YNiZn11 (C2/m) by r²SCAN → wavelength of the reflectance dip 550 nm, reflectance at the dip minimum 57 %
Mg14GaSn (P4/mmm), neutral O_i, 32-atom cell, chemical potentials of the pure elements by LAK (remark: doubtful: it includes the strain energy of another functional's geometry) → formation enthalpy -4.2 eV
Ni3PtGa4 (R3) by r²SCAN → average Bader charge of Ni -0.24 e, average Bader charge of Pt -1.11 e, average Bader charge of Ga 0.46 e
CuScSb2S5 (Cmc21), Co_Sc by r²SCAN+rVV10 with HSE06 band edges → zero-phonon transition energy for electron capture by the q = +1 defect 1.30 eV, E_rel (e⁻ capture at q = +1) 0.18 eV, average phonon energy for electron capture in charge state +1 25 meV, lower bound to the Huang-Rhys S factor for electron capture at a centre in charge state +1 7.1, configuration-coordinate crossing-point barrier for electron capture by the +1 charge state 1.80 eV, emission peak energy for radiative electron capture in charge state +1 1.12 eV
CaTe2O5 (P21/c), interstitial Te by r²SCAN with HSE06 band edges → (2+/4+) transition level above the valence band 1.29 eV, (2+/4+) transition level below the conduction band 3.43 eV, (0/2+) transition level above the valence band 2.16 eV, (0/2+) transition level below the conduction band 2.56 eV, (-/0) acceptor level above the valence band 2.75 eV, (-/0) acceptor level below the conduction band 1.96 eV
Cu7Ga (Fm-3m) by r²SCAN → ΔE_f -0.1 eV per atom
Er3Ni6Ga2 (Im-3m) by r²SCAN → ħω_p 2.2 eV, ⟨v_F²⟩^(1/2) 0.22 ×10⁶ m/s, D(E_F) including both spins 0.59 per eV per atom, dimensionless electron–phonon coupling (EPC) strength λ 0.44, electron-phonon coupling parameter for transport 0.40, phonon energy at 50% of the integrated transport EPC strength λ_tr 15 meV
HfTiIr2As2 (Pm) by r²SCAN → average Bader volume per Hf atom 13.5 Å3, average Bader volume per Ti atom 10.3 Å3, average Bader volume per Ir atom 22.5 Å3, average Bader volume per As atom 19.7 Å3
Pb4S2SeTe (P4mm) by SevenNet-0 (machine-learned potential) → wavenumber of the lowest-lying optical phonon at the Brillouin zone centre (negative if imaginary) -38.60 1/cm
SrMgPd4Sb2 (R-3m) by r²SCAN → density of states at the Fermi level 0.39 per eV per atom
Ti3TaAl2C2 (P3m1) by r²SCAN → density of states at the Fermi level 0.34 per eV per atom
La6RhIr2Pt (R3) by r²SCAN → worst-axis resistivity scaling figure of merit ρ_0 × λ 29.1 ×10⁻¹⁶ Ω m²
Y2O2BrI (P4mm), +4.5% shear deformation between [110] and [001] by r²SCAN+D3(BJ) → wavenumber of the lowest-lying optical phonon at the Brillouin zone centre (negative if imaginary) 62.80 1/cm
PbCd(BO3)2 (R-3) by r²SCAN → per-atom electron population of the occupied Pb(6s) states 0.9, DOS-weighted average of E − E_VBM over occupied Pb 6s states -7.72 eV, per-atom electron population of the occupied Pb(6p) states 0.9, DOS-weighted average of E − E_VBM over occupied Pb 6p states -4.54 eV, per-atom electron population of the occupied Cd(4d) states 9.9, DOS-weighted average of E − E_VBM over occupied Cd 4d states -6.02 eV
rhombohedral YOF (R-3m), holes by PBEsol on HSE06 bands (remark: At their thermal speed the carriers would travel less than 0.5 nm between collisions, so transport in bands, which the calculation assumes, doesn't hold) → high-energy cut-off of the phonon spectrum 75 meV
orthorhombic MgSiN2, V_N, Wyckoff site 4a, x = 0.11, y = 0.16, z = 0.42 by r²SCAN with HSE06 band edges → ZPL position for hole capture by a center of charge 0 3.67 eV, Franck-Condon shift d_FC for capture of a hole by a center of charge 0 0.89 eV, average phonon energy ⟨ħω⟩ for hole trapping at a defect of charge 0 71 meV, lower bound to the Huang-Rhys S factor for hole capture at a centre in charge state 0 12.6, classical NMP hole-capture barrier (initial charge state 0) 2.16 eV, E_em (radiative h⁺ capture, initial charge 0) 2.78 eV
RbKGeTeSe2 (C2/m) by r²SCAN+rVV10 → average Bader volume per Rb atom 29.5 Å3, average Bader volume per K atom 24.6 Å3, average Bader volume per Ge atom 17.9 Å3, average Bader volume per Te atom 46.0 Å3, average Bader volume per Se atom 45.9 Å3
FeAl2I8 (C2/m) by r²SCAN+U+rVV10 → absolute value of the spin moment μ_S at the Fe site (SOC included) 3.65 Bohr magnetons
BaAc2ZnO5 (I4/mcm) by r²SCAN → first-order pressure coefficient of the electronic gap -2.5 meV/GPa, calculated band gap volume deformation potential 0.27 eV, calculated hydrostatic deformation potential of the lowest direct gap (dE/d ln V) -6.11 eV, bulk modulus 108 GPa
Na2AgYBr6 (R3) by r²SCAN → band gap E_g neglecting spin-orbit coupling (r2SCAN) 3.71 eV
LaZr2Ga2 (I4/mmm) by MACE-MPA-0 (machine-learned potential) → ΔE_f -0.4 eV per atom
C14 Laves phase DyRe2 by r²SCAN → Dy 5d partial density of states at the Fermi level per eV per Dy atom 0.36, Re 5d partial density of states at the Fermi level per eV per Re atom 0.77
Hf3MnFe2 (P4/mmm) by r²SCAN + SOC → magneto-crystalline anisotropy energy density K_MCA 5.37 MJ/m³, magnetocrystalline anisotropy energy 1.1 meV per magnetic atom
MoMn2GeN (P4/mbm) by r²SCAN → per-atom electron population of the occupied Ge(4p) states 3.1, occupied Ge 4p band centre relative to E_F -4.14 eV, per-atom electron population of the occupied N(2p) states 4.2, occupied N 2p band centre relative to E_F -6.62 eV